DFT results

- Al5As3S3 (Pmm2), As on S's site, site 2h at 0.5 0.34 0.27: r2SCAN with HSE06 band edges ε(0/−) − E_v 0.85 eV, E_c − ε(0/−) 1.45 eV
- AgGaGeSiP4(101) (I-4, #82): r2SCAN (remark: may be polar) surface energy σ 0.84 J/m2
- InGaAlSb3 (Imm2, #44): PET-OMAD-S+D3(BJ) (machine-learned potential) ΔH_f -0.02 eV atom⁻¹
- K2AgPbBr6 (P21/c, #14): r2SCAN+rVV10 V_zz(K) -0.60 ×10²¹ V/m², quadrupole asymmetry parameter for potassium 0.06, magnitude of C_Q(K) 0.870 MHz, highest ν_NQR(K) 0.435 MHz, V_zz(Ag) -0.54 ×10²¹ V/m², quadrupole asymmetry parameter for silver 0.87